{"formula": "ZrZnIn", "sg": "C2/m", "xc": "r²SCAN", "V/N [Å³/atom]": 19.6}